{"compound": "BiSI", "space_group": "P4/nmm", "method": "rev-vdW-DF2", "net moment per formula unit [μB]": 0.00}